Within DFT (r2SCAN), rhombohedral intermetallic Y₃Pd₄ [R-3] is found to have a unit cell volume (hexagonal axes) of 866.4 Å³, a number of atoms in the cell of 42 and a volume per atom of 20.63 Å³.

Within HSE12, orthorhombic tantalum cobalt boride TaCo₂B₄ [Immm] is found to have a unit cell volume of 114.8 Å³, a number of atoms in the cell of 14 and a volume per atom of 8.198 Å³.

rhombohedral hafnium zirconium niobium nitride Hf₂Zr₂NbN₅ [R-3m] was studied in rSCAN, where its unit cell volume (hexagonal axes, 30 atoms) equals 346.2 Å³ and its volume per atom equals 11.54 Å³.

Within DFT (r2SCAN), orthorhombic intermetallic ScNi₄Al [Cmmm] is found to have a unit cell volume of 155.9 Å³ and a number of formula units Z of 2.

Within RPBE, CsCl-type HfRu is found to have a unit cell volume (2 atoms) of 34.94 Å³ and a volume per atom of 17.47 Å³.

Within WC, trigonal gold cobalt arsenide AuCoAs₂ [P-3m1] is found to have a unit cell volume of 65.79 Å³ and a number of formula units Z of 1.

Within DFT (PBEsol), orthorhombic intermetallic Ta₂NbCo₆Cu₃ [Immm] is found to have a unit cell volume (Z = 2) of 288.5 Å³.

Within SevenNet-l3i5 (machine-learned potential), rhombohedral LiSbTi₂S₆ [R3] is found to have a unit cell volume (hexagonal axes, 30 atoms) of 601.7 Å³.

hexagonal titanium nickel silicide TiNi₂Si [P6₃/mmc] was studied in DFT (PBEsol), where its unit cell volume (Z = 2) equals 97.84 Å³.

hexagonal intermetallic Na₂LaCeSn₂ [P-6m2] was studied in DFT (r2SCAN), where its unit cell volume (6 atoms) equals 181.0 Å³ and its volume per atom equals 30.17 Å³.

Within PET-OMat-S (machine-learned potential), monoclinic Cu₂In₂Te₃S [C2] is found to have a unit cell volume (16 atoms) of 456.8 Å³.

Within DFT (r2SCAN), cubic strontium zirconium niobium oxide Sr₂ZrNbO₆ [Fm-3m] is found to have a unit cell volume of 547.9 Å³, a number of formula units Z of 4 and a volume per atom of 13.70 Å³.

monoclinic gold indium antimonide Au₄In₃Sb [P2/c] was studied in DFT (r2SCAN), where its unit cell volume (Z = 2) equals 354.2 Å³ and its volume per atom equals 22.14 Å³.

tetragonal perovskite strontium hafnate was studied in SevenNet-l3i5 (machine-learned potential), where its unit cell volume equals 278.4 Å³ and its number of atoms in the cell equals 20.

orthorhombic KNaAg₂GeS₄ [F222] was studied in r2SCAN+rVV10, where its unit cell volume (Z = 8) equals 1662 Å³.

Within r2SCAN+rVV10, Pb2CdO2Br2 [C2/m] is found to have a unit cell volume of 319.9 Å³ and a number of atoms in the cell of 14.

Within r2SCAN+rVV10, monoclinic rubidium tin sulfide Rb₂Sn₂S₅ [C2/c] is found to have a unit cell volume (Z = 4) of 991.4 Å³.

Within DFT (r2SCAN), tetragonal rubidium copper chromium sulfide RbCuCrS₄ [I-4] is found to have a unit cell volume (14 atoms) of 334.3 Å³.

Within DFT (r2SCAN), monoclinic sodium ruthenium oxide Na₆Ru₃O₁₀ [C2] is found to have a unit cell volume of 457.9 Å³ and a number of atoms in the cell of 38.

Within DFT (PBE), tetragonal Ge₅C [I-4m2] is found to have a unit cell volume (12 atoms) of 236.0 Å³ and a volume per atom of 19.66 Å³.

hexagonal MoC (molybdenum monocarbide) [P6₃/mmc] was studied in DFT (r2SCAN), where its unit cell volume (Z = 2) equals 41.81 Å³.

MgInSiN3 [Cc] was studied in hybrid DFT (HSE06), where its unit cell volume equals 287.8 Å³ and its number of formula units Z equals 4.

Within PET-OMAD-S (machine-learned potential), orthorhombic indium aluminum gallium arsenide In₃Al₄GaAs₈ [Amm2] is found to have a unit cell volume of 791.6 Å³, a number of formula units Z of 2 and a volume per atom of 24.74 Å³.

rhombohedral Ca₂NI [R-3m] was studied in r2SCAN+rVV10, where its unit cell volume (hexagonal axes) equals 269.2 Å³ and its number of formula units Z equals 3.